Calculated properties

According to r2SCAN, Sr₂CN₂ClBr (space group Cm, monoclinic) has a ΔEf of -1.77 eV atom⁻¹.
At the r2SCAN level, WNi2 (space group Immm) shows an rms Fermi velocity of 4.71 10⁵ m/s, a plasma frequency ωp along a of 6.99 eV, an intraband plasma frequency for b-axis polarisation of 4.75 eV and a plasma energy along the c direction of 3.70 eV.
At the r2SCAN level, LaCeAg₂O₂Se₂ (space group P4mm, tetragonal) shows a mean net atomic charge of Ag from Bader analysis of 0.25 e, a mean net atomic charge of La from Bader analysis of 2.05 e, a mean net atomic charge of Ce from Bader analysis of 2.03 e, a mean net atomic charge of O from Bader analysis of -1.34 e and a mean net atomic charge of Se from Bader analysis of -0.96 e.
At the PET-OMat-S+D3(BJ) (machine-learned potential) level, C₁₀H₆O₂ (space group P1̄, triclinic) shows a mean atomic volume of 10.2 Å^3/atom.
At the r2SCAN level, MnNi₄Pt₄ (space group I4/mmm, tetragonal) shows a ΔEf of -0.24 eV atom⁻¹.
At the SevenNet-0 (machine-learned potential) level, Mo₂Ga₃Si (space group Fdd2, orthorhombic) (remark: doubtful: it relaxed to a cell whose proportions differ from the given one's by over 8%) shows a lowest zone-center optical phonon frequency (negative if imaginary) of 46.53 cm⁻¹.
According to r2SCAN, YAu₂Al₃ (space group C2/m, monoclinic) has a stiffness matrix element C11 of 187 GPa, a stiffness matrix element C12 of 80.3 GPa, a stiffness matrix element C13 of 76.2 GPa, a stiffness matrix element C22 of 182 GPa, a stiffness matrix element C23 of 83.5 GPa and a stiffness matrix element C33 of 162 GPa.
At the HSE06 level, Sr₄CaYCu₄Co₂O₁₄ (space group C2/m, monoclinic) shows a maximum absolute local magnetic moment on Co (atomic-sphere integration) of 2.84 Bohr magnetons, a maximum absolute local magnetic moment on Cu (atomic-sphere integration) of 0.64 Bohr magnetons and a maximum absolute local magnetic moment on O (atomic-sphere integration) of 0.32 Bohr magnetons.
According to HSE06 + SOC, hole carriers in HfSiSe (space group P4/nmm, tetragonal) has a S (900 K, doping 1e+20 cm⁻³) of -2 μV/K and a S (900 K, doping 1e+21 cm⁻³) of 10 μV/K.
According to r2SCAN, Th₂Sb₃Se (space group P4mm, tetragonal) has a net magnetization of 0.00 μ_B/atom.
According to r2SCAN, ordered Hf₀.₅Zr₀.₅Hg (space group P4mm, tetragonal) has a lowest zone-center optical phonon frequency (negative if imaginary) of 79.77 cm⁻¹.
According to mBEEF, KY₂F₇ (space group Cmmm, orthorhombic) has a calculated lowest direct bandgap of 7.268 eV.